Calculated properties

(110) TiTaN surface (Pnma, orthorhombic), outermost layer Ta, subsurface TiN
functional: r²SCAN
E_surf: 2.63 J/m^2

(111) Os3Al2Ge2Si surface (P-4n2, tetragonal)
functional: r²SCAN
E_surf: 2.31 J/m^2

(101) AgBe2GaSe4 surface (I-42m, tetragonal)
functional: r²SCAN
E_surf: 0.46 J/m^2

(0001) Sc3Ni2In3 surface (P-62m, hexagonal), treated as non-magnetic
functional: r²SCAN
E_surf: 1.45 J/m^2

RbAgTe (P-1), (100) surface
functional: r2SCAN+rVV10
E_surf: 0.30 J/m^2

(110) HfRh3B surface (Pm-3m, cubic), outermost layer half a layer of Rh, subsurface HfRhB
functional: r²SCAN
E_surf: 2.35 J/m^2

(112) orthorhombic FeGaO3 surface
functional: r2SCAN+U
E_surf: 1.40 J/m^2

(210) BaAuSi surface (P213, cubic)
functional: r²SCAN
E_surf: 0.70 J/m^2

(001) Ca4FeO5 surface (I4/m, tetragonal), film thickness 9.4 Å
functional: PET-OMat-S (machine-learned potential)
E_surf: 0.62 J/m^2

Tl2WO4 (P-3m1), (10-11) surface
functional: r²SCAN
remark: perhaps lowered by a distortion
E_surf: 0.13 J/m^2

TaW3Mo8 (Immm), (001) surface, 4.7 Å film
functional: PBEsol
E_surf: 3.84 J/m^2

Ba2BiSbO6 (R-3), (0001) surface
functional: r²SCAN
remark: perhaps lowered by a distortion
E_surf: 0.77 J/m^2